We ran TASK on Mg₄SnS₄Te (space group No. 160) and found that its calculated Eg is 1.50 eV. We ran r2SCAN+U on lithium iron silicate (space group No. 31) and found that its maximum on-site magnetic moment is 3.34 Bohr magnetons, its saturation magnetization is 0.00 T and its min(E_non-FM) − EFM is -4 meV per magnetic atom.